Crystal  Space group  Theory  Unit-cell volume [Å³]  Number of atoms in the cell  Volume per atom [Å³]
sodium zinc yttrium selenide (Na$_{3}$ZnYSe$_{4}$)  P$\bar{4}$3m, #215  PET-OMat-S (machine-learned potential)  256.7  9  28.52